Computed values

ZnInGaO4 [Cmcm, #63], at T = 600 K; r²SCAN; frequency ω at which the normalized cumulative κ_L reaches 50%: 74 cm⁻¹; frequency ω at which the normalized cumulative κ_L reaches 90%: 199 cm⁻¹
ScZrCoRh [F-43m, #216]; r²SCAN; Im ε_inter at ħω = 3 eV: 15; Im ε_inter at ħω = 5 eV: 13
MgCu2ZnO4 [Pmm2, #25]; DFT-LDA; net magnetic moment μ: 0.00 μ_B/atom
cubic CaSe(100) on top of rhombohedral CaCN2(01-12); r2SCAN+rVV10 with HSE06 band edges; valence band lineup (CaSe measured from CaCN2): 0.897 eV; conduction band lineup (CaSe measured from CaCN2): -1.11 eV
BiReO4 [Cmcm, #63], (111)-oriented surface; r²SCAN; vacuum work function: 4.50 eV
BaSrAu4 [P6/mmm]; PET-OMat-S (machine-learned potential) (remark: without LO-TO splitting); top zone-centre optical mode: 117 cm⁻¹
In4AsP3 [Amm2, #38], (100)-oriented surface, top layer In2AsP, then In2P2, from the bulk band edges; HSE; surface ionization potential (IP): 5.44 eV
Na2AuNpO6 [C2/m]; r²SCAN; average QTAIM atomic volume of Na: 8.7 Å³; average QTAIM atomic volume of Au: 20.1 Å³; average QTAIM atomic volume of Np: 13.5 Å³; average QTAIM atomic volume of O: 15.1 Å³
RbZn(HSeO3)2Cl [P2/c], Rb vacancy, in the growth that favours it most; r2SCAN with HSE06 band edges (remark: further charges may be stable); midgap formation energy: 0.45 eV
InGa3AsSb3 [Amm2, #38], using the InAl3AsSb3 cell parameters; Hartree-Fock (remark: doubtful); median energy of optical transitions: 9.473 eV
Bi12FeO20 [I222]; r2SCAN+U and HSE06; highest infrared-active longitudinal optical mode frequency: 650 cm⁻¹
BaMgPtAl [R3m, #160]; r²SCAN; dip position in the reflection spectrum: 430 nm; reflectance at the local minimum of the reflection spectrum: 23 %
wurtzite InSb, antisite In on the Sb sublattice; r2SCAN+rVV10 with HSE06 band edges; no. of unpaired electrons for defect charge 0: 0.00; no. of unpaired electrons for defect charge -1: 1; no. of unpaired electrons for defect charge -2: 0.00
SrSn3Se4 [Pm, #6]; HSE; theoretical smallest direct band-gap energy E_g,dir: 0.95 eV; theoretical E_g^SOC: 0.84 eV; theoretical direct gap E_g,dir with spin-orbit coupling included: 0.91 eV
TlAcCl [R-3m, #166]; r2SCAN shifted to the HSE06 gap + SOC; RI at 589 nm (polarization ⊥ c): 3.87; refractive index for 589 nm light polarised parallel to the c-axis: 4.15
Hf2ZrAu6 [C2/m, #12]; r²SCAN; reflectance at 450 nm: 45 %; reflectance at 550 nm: 48 %; reflectance at 633 nm: 48 %; reflectance at 650 nm: 48 %
K5MnH8 [Cmmm]; r²SCAN; net magnetic moment μ: 0.00 μ_B/atom
Na2S2O7 [P-1, #2]; r²SCAN; bulk/shear modulus ratio: 1.84; v_l: 4.59 km/s; transverse sound velocity: 2.58 km/s; mean acoustic wave velocity: 2.87 km/s; Debye temperature (Θ_D): 366 K; minimum lattice contribution to the thermal conductivity: 1.0 W/m-K
La6PdGa3 [Pnnm, #58]; r²SCAN; ρλ product along the least favorable axis: 38.4 ×10⁻¹⁶ Ω m²
Ca2Ag3Ga [Cm, #8]; r²SCAN; real part ε_1 of the complex permittivity for 633 nm light: -11; imaginary part of the dielectric constant at a wavelength of 633 nm: 16
Be2PN3 [Cmc21], interstitial N, in the growth that favours it most; r2SCAN with HSE06 band edges; defect formation energy of the +4 charge state for E_F at the valence band edge: 3.71 eV; defect formation energy of the +3 charge state for E_F at the valence band edge: 3.82 eV; defect formation energy of the +2 charge state for E_F at the valence band edge: 3.69 eV; defect formation energy of the +1 charge state for E_F at the valence band edge: 5.39 eV; defect formation energy of the 0 charge state for E_F at the valence band edge: 7.12 eV; defect formation energy of the -1 charge state for E_F at the valence band edge: 9.77 eV
Sr8Sb4OF2 [I4/mmm]; r2SCAN+rVV10 (remark: has imaginary modes); phonon ω_min (imaginary modes negative): -67 cm⁻¹; highest phonon frequency ω_max: 421 cm⁻¹; ω_LO,max at Γ: 346 cm⁻¹
bcc Cr(110) grown on cubic YZn(110); r2SCAN+rVV10; work per unit area to separate the interface into two free surfaces: 3.37 J/m^2; shortest interfacial contact distance: 2.58 Å; contact potential across the interface: 1.12 eV
CoSeO3·H2O [P21/c]; r2SCAN+U+rVV10 shifted to the HSE06 gap; long-wavelength limit of the optical refractive index n_∞: 1.81; high-frequency relative permittivity: 3.29; refractive index at a wavelength of 589 nm: 1.85; Δn (long-wavelength limit): 0.149; birefringence at 589 nm: 0.159; Abbe number (ν_d): 37